When orthorhombic SrV₁₀O₁₅ (Cmce) is calculated with r2SCAN+U, the elastic tensor component C44 is 106 GPa, the elastic tensor component C55 is 101 GPa and the elastic tensor component C66 is 79.7 GPa. We ran r²SCAN on tetragonal CuZn₂MnSe₄ (I-42m) and found that its Cu 3d electron count per atom (filled states) is 9.6, its centre of gravity of the occupied Cu 3d states with respect to the Fermi energy is -2.06 eV, its Zn 3d electron count per atom (filled states) is 10, its centre of gravity of the occupied Zn 3d states with respect to the Fermi energy is -6.78 eV, its Mn 3d electron count per atom (filled states) is 5.3 and its centre of gravity of the occupied Mn 3d states with respect to the Fermi energy is -2.96 eV.